Simulation summary

Within HSE06, Ti on Hf's site next to interstitial H in HfSiO4 (space group I41/amd) (remark: shallow levels aren't counted) is found to have a highest stable charge state of 1 e and a most negative stable charge state of -3 e.

Within HSE06, S on O's site next to Sr on Hf's site in monoclinic HfO2 (space group P21/c) (remark: S_O–Sr_Hf(+4) may not be converged; shallow levels aren't counted) is found to have a highest stable charge state of 4 e.

Ca on the Ga site complexed with B on the Ga site in GaN was studied in HSE06 (remark: shallow levels aren't counted), where its highest stable charge state equals 1 e and its most negative stable charge state equals -1 e.

Within HSE06, Li on the Ga site complexed with C on the O site in β-Ga2O3 (remark: C_O–Li_Ga(+4) has rearranged away from the named sites; shallow levels aren't counted) is found to have a highest stable charge state of 4 e.

Within HSE06, N on the O site complexed with B on the Si site in quartz (SiO2) (space group P3221) (remark: B_Si–N_O(+3) may not be converged; the host may rearrange around B_Si–N_O(+3); shallow levels aren't counted) is found to have a highest stable charge state of 3 e.

Ti on the Si site complexed with a C antisite on the Si site in 4H-SiC was studied in HSE06 (remark: shallow levels aren't counted), where its highest stable charge state equals 0 e and its most negative stable charge state equals -1 e.

Within HSE06, C on the N site complexed with a B antisite on the N site in h-BN (space group P63/mmc) (remark: B_N–C_N(+3) may not be converged; shallow levels aren't counted) is found to have a highest stable charge state of 3 e.

Within HSE06, Al on Zr's site next to Mg on Zr's site in monoclinic ZrO2 (space group P21/c) (remark: the host may rearrange around Al_Zr–Mg_Zr(+2); shallow levels aren't counted) is found to have a highest stable charge state of 2 e.

Within HSE06, B on Ga's site next to Cu on Ga's site in zinc-blende GaAs (space group F-43m) (remark: shallow levels aren't counted) is found to have a highest stable charge state of 0 e and a most negative stable charge state of -2 e.

Ti on the Mo site complexed with Cl on the S site in 2H-MoS2 (space group P63/mmc) was studied in HSE06 (remark: shallow levels aren't counted), where its highest stable charge state equals 0 e and its most negative stable charge state equals -1 e.

Within HSE06, a Te monovacancy complexed with Cl on the Te site in CdTe (remark: shallow levels aren't counted) is found to have a highest stable charge state of 3 e.

Within HSE06, N on the O site complexed with As on the Ge site in rutile GeO2 (remark: As_Ge–N_O(+6) may not be converged; the host may rearrange around As_Ge–N_O(+6); shallow levels aren't counted) is found to have a highest stable charge state of 6 e.

Si on C's site next to a vacancy of C in C (space group Fd-3m) was studied in HSE06 (remark: shallow levels aren't counted), where its highest stable charge state equals 1 e and its most negative stable charge state equals -2 e.

A S monovacancy complexed with Cl on the S site in cubic ZnS was studied in HSE06 (remark: shallow levels aren't counted), where its highest stable charge state equals 3 e.